{"formula": "Lu5GaS9", "sg": "P-1", "case": "Zr on Lu's site, site 2i at 0.36 0.16 0.77", "xc": "r2SCAN with HSE06 band edges", "remark": "further charges may be stable", "(+/0) donor level above the valence band [eV]": 2.10, "(+/0) donor level below the conduction band [eV]": 0.66}
{"formula": "Y3Ni7B2", "sg": "P63/mmc", "case": "B and Ni on each other's sites, charge: 0", "xc": "DFT (r2SCAN)", "close anti-site pair energy [eV]": 1.70}
{"formula": "YMnO3", "sg": "P2_1/c", "experiment": "YMnO3 (hexagonal, P63cm): density 5.14 g/cm³ (single crystal)", "xc": "r2SCAN+U", "formation energy relative to the convex hull [meV atom⁻¹]": 88, "ρ [g/cc]": 5.03}
{"formula": "1L-BN/1L-InSe", "xc": "HSE06 with r2SCAN's spin-orbit shift", "calculated band gap Eg of InSe [eV]": 2.39, "calculated band gap Eg of BN [eV]": 5.65}
{"formula": "K3AlAs2", "sg": "P-1", "case": "interstitial As", "xc": "r2SCAN+rVV10 with HSE06 band edges", "remark": "further charges may be stable", "zero-phonon energy for electron capture at a centre of charge 0 [eV]": 0.54, "dFC (electron capture, initial charge state 0) [eV]": 0.33, "average vibrational quantum for electron capture by a centre of charge 0 [meV]": 28, "lower limit of the Huang-Rhys parameter for electron capture at q = 0": 12.0, "classical barrier for nonradiative electron capture in the 0 charge state [eV]": 0.03}
{"formula": "Sr2PdZn6", "sg": "P-3m1", "xc": "DFT (r2SCAN)", "reflectance at 450 nm [%]": 67, "reflectance at 550 nm [%]": 76, "reflectance at 633 nm [%]": 75, "reflectance at 650 nm [%]": 75}
{"formula": "Cs2AgU2S6", "sg": "C2/m", "xc": "r2SCAN+rVV10", "300 K effective density of valence-band states NV [cm^-3]": 4.9e+19, "separation of the two highest valence bands in the VBM spin channel [eV]": 0.60, "splitting between the highest spin-up and highest spin-down valence states [eV]": 1.11}
{"formula": "NaH2N", "sg": "P-421m", "case": "-1.5% biaxial strain in the (001) plane", "xc": "rVV10", "lowest optical-branch frequency at the BZ center (negative for an imaginary mode) [cm^-1]": 139.7}
{"formula": "Ge(TeO3)2", "sg": "P21/c", "case": "Te on Ge's site", "xc": "r2SCAN with HSE06 band edges", "remark": "further charges may be stable", "zero-phonon energy for electron capture at a centre of charge +1 [eV]": 2.80, "dFC (electron capture, initial charge state +1) [eV]": 1.23, "average vibrational quantum for electron capture by a centre of charge +1 [meV]": 67, "classical barrier for nonradiative electron capture in the +1 charge state [eV]": 0.50, "PL peak position for radiative electron capture by the +1 charge state [eV]": 1.57, "PL band width W(300 K) for electron capture by the +1 state [eV]": 0.73}
{"formula": "PdSn4P2", "sg": "P2/m", "xc": "hybrid DFT (HSE06)", "calculated E_gap with SO coupling [eV]": 0.00}
{"formula": "Mn3GeC", "sg": "I4/mcm", "xc": "DFT (r2SCAN)", "averaged Mn self-IFC [N/m]": 190, "averaged Ge self-IFC [N/m]": 153, "averaged C self-IFC [N/m]": 236}
{"formula": "TaIr3Ga2", "sg": "P4/mmm", "xc": "DFT (r2SCAN)", "Ta 5d orbital occupancy per atom": 3.9, "centre of gravity of the occupied Ta 5d states with respect to the Fermi energy [eV]": -3.00, "Ir 5d orbital occupancy per atom": 8.0, "centre of gravity of the occupied Ir 5d states with respect to the Fermi energy [eV]": -3.41, "Ga 4s orbital occupancy per atom": 1.0, "centre of gravity of the occupied Ga 4s states with respect to the Fermi energy [eV]": -8.55}
{"formula": "Ca2Au4Ga3Sb", "sg": "P-4m2", "xc": "DFT (r2SCAN)", "electric field gradient Vzz at Ca [×10²¹ V/m²]": 0.80, "EFG asymmetry (Ca)": 0.65, "Ca quadrupolar coupling magnitude [MHz]": 0.792, "max. NQR freq. (Ca) [MHz]": 0.162, "electric field gradient Vzz at Sb [×10²¹ V/m²]": -8.02, "EFG asymmetry (Sb)": 0.00}
{"formula": "ScAlTa2O8", "sg": "P2", "case": "at the lattice parameters of LuAlTa2O8", "xc": "DFT (PBEsol)", "median optical transition energy E_med [eV]": 7.615}
{"formula": "MgCrF6", "sg": "P312", "xc": "r2SCAN + SOC", "orbital moment per Cr atom (M ∥ c) [μ_B]": -0.023, "Cr orbital magnetic moment (spin quantization axis along [1 −1 0]) [μ_B]": -0.046}
{"formula": "Bi2Te", "sg": "I4_1/amd", "xc": "r2SCAN+rVV10", "ΔEf [eV atom⁻¹]": -0.06}
{"formula": "LaY2Mg3RhIr2", "sg": "Amm2", "xc": "DFT (r2SCAN)", "imaginary dielectric function ε2 (interband only) at 3 eV": 15, "imaginary dielectric function ε2 (interband only) at 5 eV": 6.5}
{"formula": "CoBr2·4H2O", "sg": "P2_1/c", "xc": "r2SCAN+U+rVV10", "calculated band gap Eg [eV]": 3.56}
{"formula": "BaCu2O2", "sg": "I4_1/amd", "case": "dysprosium at the copper position", "xc": "hybrid DFT (HSE06)", "remark": "further charges may be stable; 4f levels left out", "(2+/+) double donor level above the valence band [eV]": 1.61, "(2+/+) double donor level below the conduction band [eV]": 0.97, "(+/0) donor level above the valence band [eV]": 2.08, "(+/0) donor level below the conduction band [eV]": 0.51}
{"formula": "Ca3LaCr2Ti2O12", "sg": "P1", "xc": "hybrid DFT (HSE06)", "ρ [g/cc]": 4.87, "energy above the lowest-energy combination of other phases [meV atom⁻¹]": 22}
{"formula": "BaAgAs", "sg": "P63/mmc", "case": "electrons", "xc": "r2SCAN + SOC", "remark": "The undoped crystal's own electrons and holes change the coefficient by 10 μV/K or more up to 10¹⁸ per cm³ at 600 K and up to 10¹⁹ at 900 K, and the second set's often at heavier doping and lower temperature too. Those values, of which some even have their sign reversed, hang on the gap, and on giving electrons and holes the same relaxation time. r2SCAN usually makes a gap too narrow. HSE06 gives these bands a gap of 0.65 eV", "S (300 K, doping 1e+18 cm⁻³) [μV K⁻¹]": -336, "S (300 K, doping 1e+19 cm⁻³) [μV K⁻¹]": -227, "S (300 K, doping 1e+20 cm⁻³) [μV K⁻¹]": -143, "S (300 K, doping 1e+21 cm⁻³) [μV K⁻¹]": -59}
{"formula": "Li4Mn3Sn2O9", "sg": "P6_3cm", "xc": "hybrid DFT (HSE06)", "maximum atomic magnetic moment μ_max [μ_B]": 3.93, "μ0M [T]": 0.00, "lowest energy among non-FM spin configurations, referenced to FM [meV per magnetic atom]": -200}
{"formula": "BaCaGe2", "sg": "Pnma", "xc": "DFT (r2SCAN)", "density of states at the Fermi energy [per eV per atom]": 0.24}
{"formula": "tetragonal BaTiO3", "sg": "P4mm", "experiment": "band gap 3.3 eV (n-type)", "xc": "hybrid DFT (HSE06)", "calculated band gap Eg [eV]": 3.32}
{"formula": "CuAuF6", "sg": "P2_1/c", "xc": "DFT (r2SCAN)", "46 component of the elastic stiffness tensor in Voigt notation [GPa]": -3.5}
{"formula": "TaCo2Ni", "sg": "I-4m2", "xc": "SevenNet-l3i5 (machine-learned potential)", "atomic volume [Å^3/atom]": 12.3}
{"formula": "RuIrGe2", "sg": "Pmc2_1", "xc": "DFT (r2SCAN)", "average QTAIM atomic volume of Ru [Å3]": 15.8, "average QTAIM atomic volume of Ir [Å3]": 18.2, "average QTAIM atomic volume of Ge [Å3]": 12.8}
{"formula": "B2 AuMg", "sg": "Pm-3m", "case": "+2.25% isotropic strain within the (001) plane", "xc": "DFT (r2SCAN)", "lowest optical-branch frequency at the BZ center (negative for an imaginary mode) [cm^-1]": 190.1}
{"formula": "Ge3AsP2", "sg": "C2/m", "xc": "r2SCAN+rVV10", "atomic volume [Å^3/atom]": 22.2}
{"formula": "TaFe2B", "sg": "Cmcm", "xc": "DFT (r2SCAN)", "intraband plasma frequency [eV]": 1.95, "root-mean-square Fermi velocity [×10⁵ m/s]": 1.72, "λ × ρ0 [×10⁻¹⁶ Ω m²]": 25.2, "lowest plasma frequency ωp [eV]": 1.13, "largest intraband plasma frequency [eV]": 2.27, "resistivity–mean free path product along the best axis [×10⁻¹⁶ Ω m²]": 19.0}
{"formula": "C16H40As2N2Se6", "sg": "P-1", "xc": "r2SCAN+rVV10 shifted to the HSE06 gap", "long-wavelength refractive index": 1.96, "ε_inf": 3.84, "index of refraction n for 589 nm light": 2.07, "static electronic birefringence": 0.361, "birefringence at a wavelength of 589 nm": 0.487, "Abbe number Vd": 9.1}
{"formula": "MgAl2TeO6", "sg": "C2/c", "xc": "DFT (r2SCAN)", "46 component of the elastic stiffness tensor in Voigt notation [GPa]": 6.7}